With r2SCAN+rVV10, we obtain for CsLuTe2 (P63/mmc) a calculated least direct gap with spin-orbit coupling of 1.95 eV. With r2SCAN+rVV10, we obtain for BaSrAgSb (F-43m) a calculated least direct gap with spin-orbit coupling of 0.71 eV. Calculations on RbKPbBr₄ (I4mm) with r2SCAN+rVV10 yield a calculated least direct gap with spin-orbit coupling of 1.59 eV. With r2SCAN+rVV10, we obtain for Y2SnS4 (Fd-3m) a calculated least direct gap with spin-orbit coupling of 1.59 eV. With DFT-r2SCAN, we obtain for RbPTeO₅ (P-1) a calculated least direct gap with spin-orbit coupling of 4.52 eV. With DFT-r2SCAN, we obtain for HgGaAlS₄ (I-4) a calculated least direct gap with spin-orbit coupling of 2.38 eV. With r2SCAN+rVV10, we obtain for Pb₅Bi₂Se₂S₆ (P-3m1) a calculated least direct gap with spin-orbit coupling of 0.15 eV. With r2SCAN+rVV10, we obtain for RbSbH₂Cl₈ (P-1) a calculated least direct gap with spin-orbit coupling of 2.70 eV.